Simulation summary

Al2 Cu1 La1 Zn1 [I-4m2, no. 119] by PET-MAD-S 1.6 (machine-learned potential) -> C44 10.76 GPa, ν_VRH 0.376
Hf5In2N3 [R-3m] by PET-OMat-S (machine-learned potential) -> C44 93.73 GPa, ν_VRH 0.259, polycrystalline P-wave velocity 4.720 km/s, polycrystalline shear wave velocity 2.693 km/s, θD from the mean sound velocity 354.6 K
Ga6N5As [P31m] by GFN1-xTB (tight binding) -> C44 37.80 GPa, ν_VRH 0.269, theoretical Vickers hardness (Hv, empirical model) 6.983 GPa, polycrystalline P-wave velocity 5.187 km/s, polycrystalline shear wave velocity 2.917 km/s, θD from the mean sound velocity 397.7 K
Ca1 Ge1 Li1 [P6_3/mmc, no. 194] by PET-OMat-S (machine-learned potential) -> C44 21.20 GPa, ν_VRH 0.206, polycrystalline P-wave velocity 4.728 km/s, polycrystalline shear wave velocity 2.878 km/s, θD from the mean sound velocity 338.8 K
MgNa2SiSe4 [I-42m] by PET-OMat-S (machine-learned potential) -> C44 2.56 GPa, ν_VRH 0.398
Ag5NiSn2 [R3m] by PET-OMat-S (machine-learned potential) -> C44 8.79 GPa, ν_VRH 0.440, polycrystalline P-wave velocity 3.155 km/s, polycrystalline shear wave velocity 1.037 km/s, θD from the mean sound velocity 133.2 K
TiRuAl [P-62m] by MACE-MPA-0 (machine-learned potential) -> C44 53.28 GPa, ν_VRH 0.378, polycrystalline P-wave velocity 5.474 km/s, polycrystalline shear wave velocity 2.421 km/s, θD from the mean sound velocity 330.2 K
CdMoN2 [P63mc] by PET-OMAD-S (machine-learned potential) -> C44 58.00 GPa, ν_VRH 0.299, polycrystalline P-wave velocity 6.347 km/s, polycrystalline shear wave velocity 3.398 km/s, θD from the mean sound velocity 498.2 K
Ag1 In3 La1 [I4mm, no. 107] by PET-OMAD-S (machine-learned potential) -> C44 22.28 GPa, highest Gamma-point phonon wavenumber of the calculated cell 197.7 cm^-1, ν_VRH 0.351, polycrystalline P-wave velocity 3.359 km/s, polycrystalline shear wave velocity 1.608 km/s, θD from the mean sound velocity 184.2 K
Al1 Sc2 Si1 Zr1 [P4/mmm, no. 123] by PET-OMAD-S (machine-learned potential) -> C44 22.39 GPa, ν_VRH 0.237, polycrystalline P-wave velocity 6.149 km/s, polycrystalline shear wave velocity 3.609 km/s, θD from the mean sound velocity 416.3 K
Ag1 Li8 [I4/mmm, no. 139] by PET-OMat-S (machine-learned potential) -> C44 12.29 GPa, ν_VRH 0.305, polycrystalline P-wave velocity 4.138 km/s, polycrystalline shear wave velocity 2.193 km/s, θD from the mean sound velocity 276.1 K
niobium hemicarbide [P-3m1, no. 164] by PET-OMat-S (machine-learned potential) -> C44 61.97 GPa, ν_VRH 0.326, polycrystalline P-wave velocity 6.489 km/s, polycrystalline shear wave velocity 3.298 km/s, θD from the mean sound velocity 453.3 K [experimental value: Nb2C (phase not stated): Debye temperature 411 K]